| crystal | symmetry | functional | result |
|---|---|---|---|
| Cs2SrI4 | C2/m | r²SCAN+rVV10 | m*_DOS (electrons) 0.69 m₀; CB effective density of states at room temperature 1.4e+19 cm^-3; energy offset of the second conduction band from the first 1.11 eV; hole effective mass m_p* 1.1 m₀; m_dh* 1.3 m₀; effective density of states in the valence band at room temperature 3.8e+19 cm^-3 |
| PaOTeBr | R3m | r²SCAN+rVV10 | m*_DOS (electrons) 11 m₀; CB effective density of states at room temperature 8.8e+20 cm^-3; energy offset of the second conduction band from the first 0.37 eV; hole effective mass m_p* 1.4 m₀; m_dh* 3.0 m₀; effective density of states in the valence band at room temperature 1.3e+20 cm^-3 |
| CuPtWO6 | Pc | r²SCAN | m*_DOS (electrons) 5.9 m₀; CB effective density of states at room temperature 3.6e+20 cm^-3; energy offset of the next same-spin conduction band 0.02 eV; hole effective mass m_p* 4.3 m₀; m_dh* 7.1 m₀; effective density of states in the valence band at room temperature 4.8e+20 cm^-3 |
| elpasolite-type (NH4)2NaInF6 | - | r²SCAN | m*_DOS (electrons) 0.56 m₀; CB effective density of states at room temperature 1e+19 cm^-3; energy offset of the second conduction band from the first 3.82 eV; hole effective mass m_p* 8.8 m₀; m_dh* 36 m₀; effective density of states in the valence band at room temperature 5.5e+21 cm^-3 |
| Mg2MnPuO6 | R3 | r²SCAN+U | m*_DOS (electrons) 2.7 m₀; CB effective density of states at room temperature 1.1e+20 cm^-3; energy offset of the next same-spin conduction band 0.28 eV; energy separation to the opposite-spin conduction band minimum 1.39 eV; hole effective mass m_p* 5.2 m₀; m_dh* 6.6 m₀ |
| PbZnTi2O6 | C2/c | r²SCAN | m*_DOS (electrons) 4.1 m₀; CB effective density of states at room temperature 2.1e+20 cm^-3; energy offset of the second conduction band from the first 0.19 eV; hole effective mass m_p* 6.7 m₀; m_dh* 5.7 m₀; effective density of states in the valence band at room temperature 3.4e+20 cm^-3 |
| TlTcF6 | R-3m | r²SCAN | m*_DOS (electrons) 3.0 m₀; CB effective density of states at room temperature 1.3e+20 cm^-3; energy offset of the next same-spin conduction band 3.73 eV; energy separation to the opposite-spin conduction band minimum 1.05 eV; hole effective mass m_p* 12 m₀; m_dh* 11 m₀ |
| Ga2GeTe4 | I-4 | r²SCAN+rVV10 | m*_DOS (electrons) 0.47 m₀; CB effective density of states at room temperature 8e+18 cm^-3; energy offset of the second conduction band from the first 0.48 eV; hole effective mass m_p* 0.51 m₀; m_dh* 1.7 m₀; effective density of states in the valence band at room temperature 5.8e+19 cm^-3 |
| Na3PtPu3S8 | R-3m | r²SCAN | m*_DOS (electrons) 0.88 m₀; CB effective density of states at room temperature 2.1e+19 cm^-3; energy offset of the next same-spin conduction band 0.80 eV; energy separation to the opposite-spin conduction band minimum 0.12 eV; m_dh* 21 m₀; effective density of states in the valence band at room temperature 2.5e+21 cm^-3 |
| InNbF5 | Imma | r²SCAN | m*_DOS (electrons) 16 m₀; CB effective density of states at room temperature 1.6e+21 cm^-3; energy offset of the next same-spin conduction band 0.41 eV; hole effective mass m_p* 10 m₀; m_dh* 13 m₀; effective density of states in the valence band at room temperature 1.1e+21 cm^-3 |
| CsBaAs3 | C2/m | r²SCAN+rVV10 | m*_DOS (electrons) 2.6 m₀; CB effective density of states at room temperature 1e+20 cm^-3; energy offset of the second conduction band from the first 0.34 eV; hole effective mass m_p* 3.3 m₀; m_dh* 4.9 m₀; effective density of states in the valence band at room temperature 2.8e+20 cm^-3 |
| RbLiMgPo2 | I-4m2 | r²SCAN+rVV10 | m*_DOS (electrons) 0.16 m₀; CB effective density of states at room temperature 1.6e+18 cm^-3; energy offset of the second conduction band from the first 1.01 eV; hole effective mass m_p* 0.72 m₀; m_dh* 2.2 m₀; effective density of states in the valence band at room temperature 8.4e+19 cm^-3 |
| Pb2Mo(PO4)(P2O7) | P21/c | r²SCAN+U | m*_DOS (electrons) 3.9 m₀; CB effective density of states at room temperature 1.9e+20 cm^-3; energy offset of the next same-spin conduction band 0.00 eV; hole effective mass m_p* 12 m₀; m_dh* 11 m₀; effective density of states in the valence band at room temperature 9.2e+20 cm^-3 |
| Mn3FeO8 | R-3m | r²SCAN+U+rVV10 | m*_DOS (electrons) 1.4 m₀; CB effective density of states at room temperature 4.1e+19 cm^-3; energy offset of the next same-spin conduction band 0.44 eV; energy separation to the opposite-spin conduction band minimum 0.29 eV; hole effective mass m_p* 2.6 m₀; m_dh* 2.7 m₀ |
| SbPoCl | P63mc | r²SCAN+rVV10 | m*_DOS (electrons) 0.12 m₀; CB effective density of states at room temperature 1.1e+18 cm^-3; energy offset of the second conduction band from the first 0.68 eV; hole effective mass m_p* 0.30 m₀; m_dh* 0.30 m₀; effective density of states in the valence band at room temperature 4.2e+18 cm^-3 |
| Tl3Pr2AcS6 | C2/m | r²SCAN+rVV10 | m*_DOS (electrons) 2.4 m₀; CB effective density of states at room temperature 9.1e+19 cm^-3; energy offset of the second conduction band from the first 0.12 eV; hole effective mass m_p* 0.39 m₀; m_dh* 0.39 m₀; effective density of states in the valence band at room temperature 6.1e+18 cm^-3 |
| Cu2ZrSe2S | C2/m | r²SCAN | m*_DOS (electrons) 0.90 m₀; CB effective density of states at room temperature 2.1e+19 cm^-3; energy offset of the second conduction band from the first 0.52 eV; hole effective mass m_p* 0.67 m₀; m_dh* 0.80 m₀; effective density of states in the valence band at room temperature 1.8e+19 cm^-3 |
| K2Co(SeO3)2 | C2/m | r²SCAN+U | m*_DOS (electrons) 21 m₀; CB effective density of states at room temperature 2.5e+21 cm^-3; energy offset of the next same-spin conduction band 0.73 eV; hole effective mass m_p* 16 m₀; m_dh* 15 m₀; effective density of states in the valence band at room temperature 1.4e+21 cm^-3 |
| C3H5Cl3MnN2 | C2/c | r²SCAN+rVV10 | m*_DOS (electrons) 6.7 m₀; CB effective density of states at room temperature 4.4e+20 cm^-3; energy offset of the next same-spin conduction band 0.00 eV; hole effective mass m_p* 9.5 m₀; m_dh* 7.3 m₀; effective density of states in the valence band at room temperature 5e+20 cm^-3 |
| Ba3AlN3 | P21/c | r²SCAN | m*_DOS (electrons) 4.2 m₀; CB effective density of states at room temperature 2.2e+20 cm^-3; energy offset of the second conduction band from the first 0.00 eV; hole effective mass m_p* 1.9 m₀; m_dh* 3.0 m₀; effective density of states in the valence band at room temperature 1.3e+20 cm^-3 |
| ZnMnCr2O6 | R3 | r²SCAN+U | m*_DOS (electrons) 5.1 m₀; CB effective density of states at room temperature 2.9e+20 cm^-3; energy offset of the next same-spin conduction band 0.27 eV; energy separation to the opposite-spin conduction band minimum 0.89 eV; hole effective mass m_p* 8.9 m₀; m_dh* 16 m₀ |